DFT results

Calculations on Ca<sub>2</sub>Ag<sub>3</sub>Sn (space group Fmmm) with r2SCAN yield a volume-specific absorption cross-section σ<sub>abs</sub>/V of a small sphere in H₂O (400–700 nm) of 29 μm²/μm³ and a volume-specific absorption cross-section σ<sub>abs</sub>/V of a small sphere in H₂O (700–1350 nm) of 6.9 μm²/μm³.
With HSE06, we obtain for Co4Pd3Ni3 (space group P3m1) (-1% uniaxial strain along [11-20]) a computed bandgap energy of 0.00 eV.
Calculations on SnV<sub>2</sub>WO<sub>8</sub> (space group Cmmm) with r2SCAN+U yield a ΔE to next VB (same spin) of 0.13 eV.
Calculations on ordered CaSe<sub>0.8</sub>S<sub>0.2</sub> (space group Immm) with r2SCAN+rVV10 yield a Se 4p PDOS per atom integrated over occupied states of 5.4, an occupied Se 4p band centre relative to the VBM of -1.53 eV, a S 3p PDOS per atom integrated over occupied states of 5.4 and an occupied S 3p band centre relative to the VBM of -1.75 eV.